Simulation summary

Y5Mo2O12 [Pmn21], T = 300 K / r2SCAN+U / lattice thermal conductivity along the a axis within a single 100 nm grain: 2.8 W/mK / κ_L along b in a single 100 nm grain: 2.4 W/mK / c-axis lattice thermal conductivity of a single 100 nm grain: 2.9 W/mK
FePS [Pmn21], T = 600 K / DFT-r2SCAN (remark: metallic, and in good metals electrons carry most of the heat; the lattice part leaves out scattering by electrons, so may be too high) / lattice thermal conductivity along the a axis within a single 100 nm grain: 14 W/mK / κ_L along b in a single 100 nm grain: 16 W/mK / c-axis lattice thermal conductivity of a single 100 nm grain: 14 W/mK
LaCu2O4 [C2/c], at 600 K / DFT-r2SCAN / lattice thermal conductivity along the a axis within a single 100 nm grain: 4.0 W/mK / κ_L along b in a single 100 nm grain: 4.7 W/mK / c-axis lattice thermal conductivity of a single 100 nm grain: 4.0 W/mK
CaCoP2O7 [P-1], at 300 K / r2SCAN+U / lattice thermal conductivity along the a axis within a single 100 nm grain: 1.5 W/mK / κ_L along b in a single 100 nm grain: 1.9 W/mK / c-axis lattice thermal conductivity of a single 100 nm grain: 1.8 W/mK
La2Ta2O7F2 [C2/m], at 300 K / DFT-r2SCAN / lattice thermal conductivity along the a axis within a single 100 nm grain: 2.9 W/mK / κ_L along b in a single 100 nm grain: 7.4 W/mK / c-axis lattice thermal conductivity of a single 100 nm grain: 3.1 W/mK
GaTe (gallium(II) telluride) [R-3m], T = 600 K / r2SCAN+rVV10 / lattice thermal conductivity along the a axis within a single 100 nm grain: 4.0 W/mK / κ_L along b in a single 100 nm grain: 4.0 W/mK / c-axis lattice thermal conductivity of a single 100 nm grain: 0.43 W/mK
MgPdF6 [R-3], T = 600 K / DFT-r2SCAN / lattice thermal conductivity along the a axis within a single 100 nm grain: 3.6 W/mK / κ_L along b in a single 100 nm grain: 3.6 W/mK / c-axis lattice thermal conductivity of a single 100 nm grain: 4.9 W/mK
Mg2FeNbO6 [R3], T = 600 K / r2SCAN+U / lattice thermal conductivity along the a axis within a single 100 nm grain: 3.2 W/mK / κ_L along b in a single 100 nm grain: 3.2 W/mK / c-axis lattice thermal conductivity of a single 100 nm grain: 2.9 W/mK
InO (indium monoxide) [I4/mmm], T = 300 K / DFT-r2SCAN / lattice thermal conductivity along the a axis within a single 100 nm grain: 13 W/mK / κ_L along b in a single 100 nm grain: 13 W/mK / c-axis lattice thermal conductivity of a single 100 nm grain: 8.3 W/mK
MnSbSe4 [C2/m], T = 600 K / r2SCAN+rVV10 (remark: metallic, and in good metals electrons carry most of the heat; the lattice part leaves out scattering by electrons, so may be too high) / lattice thermal conductivity along the a axis within a single 100 nm grain: 0.47 W/mK / κ_L along b in a single 100 nm grain: 4.1 W/mK / c-axis lattice thermal conductivity of a single 100 nm grain: 3.2 W/mK
IrPTe [Pbca], T = 300 K / DFT-r2SCAN / lattice thermal conductivity along the a axis within a single 100 nm grain: 12 W/mK / κ_L along b in a single 100 nm grain: 12 W/mK / c-axis lattice thermal conductivity of a single 100 nm grain: 8.0 W/mK
SrMgBiF [P4/nmm], T = 300 K / r2SCAN+rVV10 / lattice thermal conductivity along the a axis within a single 100 nm grain: 2.5 W/mK / κ_L along b in a single 100 nm grain: 2.5 W/mK / c-axis lattice thermal conductivity of a single 100 nm grain: 1.3 W/mK
NiGa2Se4 [P-3m1], T = 600 K / r2SCAN+rVV10 / lattice thermal conductivity along the a axis within a single 100 nm grain: 4.9 W/mK / κ_L along b in a single 100 nm grain: 4.9 W/mK / c-axis lattice thermal conductivity of a single 100 nm grain: 0.44 W/mK
SrMnO2I [Cmcm], T = 600 K / r2SCAN+U / lattice thermal conductivity along the a axis within a single 100 nm grain: 1.4 W/mK / κ_L along b in a single 100 nm grain: 0.50 W/mK / c-axis lattice thermal conductivity of a single 100 nm grain: 3.8 W/mK
KHf2(PO4)3 [R-3c], T = 300 K / DFT-r2SCAN / lattice thermal conductivity along the a axis within a single 100 nm grain: 1.2 W/mK / κ_L along b in a single 100 nm grain: 1.2 W/mK
Ba4SnP4 [P42/nmc], T = 300 K / r2SCAN+rVV10 / lattice thermal conductivity along the a axis within a single 100 nm grain: 1.1 W/mK / κ_L along b in a single 100 nm grain: 1.1 W/mK / c-axis lattice thermal conductivity of a single 100 nm grain: 1.0 W/mK
InPO4 (indium(III) phosphate) [Pnma], T = 600 K / DFT-r2SCAN / lattice thermal conductivity along the a axis within a single 100 nm grain: 1.9 W/mK / κ_L along b in a single 100 nm grain: 2.0 W/mK / c-axis lattice thermal conductivity of a single 100 nm grain: 1.6 W/mK
Mg3N2 (magnesium nitride) [R-3c], T = 300 K / DFT-r2SCAN / lattice thermal conductivity along the a axis within a single 100 nm grain: 10 W/mK / κ_L along b in a single 100 nm grain: 10 W/mK / c-axis lattice thermal conductivity of a single 100 nm grain: 11 W/mK
In(SeO3)F [P-1], T = 300 K / DFT-r2SCAN / lattice thermal conductivity along the a axis within a single 100 nm grain: 2.3 W/mK / κ_L along b in a single 100 nm grain: 2.3 W/mK / c-axis lattice thermal conductivity of a single 100 nm grain: 2.3 W/mK
CsCd4P3 [P4/mmm], T = 300 K / r2SCAN+rVV10 / lattice thermal conductivity along the a axis within a single 100 nm grain: 1.5 W/mK / κ_L along b in a single 100 nm grain: 1.5 W/mK / c-axis lattice thermal conductivity of a single 100 nm grain: 0.48 W/mK
Ba2ZrTiN4 [P4mm], at 300 K / DFT-r2SCAN / lattice thermal conductivity along the a axis within a single 100 nm grain: 4.7 W/mK / κ_L along b in a single 100 nm grain: 4.7 W/mK / c-axis lattice thermal conductivity of a single 100 nm grain: 2.6 W/mK
CdGe2O5 [P-1], T = 300 K / DFT-r2SCAN / lattice thermal conductivity along the a axis within a single 100 nm grain: 3.1 W/mK / κ_L along b in a single 100 nm grain: 2.8 W/mK / c-axis lattice thermal conductivity of a single 100 nm grain: 2.9 W/mK
Na2TeBr6 [R-3], T = 300 K / r2SCAN+rVV10 / lattice thermal conductivity along the a axis within a single 100 nm grain: 0.77 W/mK / κ_L along b in a single 100 nm grain: 0.77 W/mK / c-axis lattice thermal conductivity of a single 100 nm grain: 0.29 W/mK
Ba2AgP [R-3m], at 300 K / r2SCAN+rVV10 / lattice thermal conductivity along the a axis within a single 100 nm grain: 1.0 W/mK / κ_L along b in a single 100 nm grain: 1.0 W/mK / c-axis lattice thermal conductivity of a single 100 nm grain: 0.78 W/mK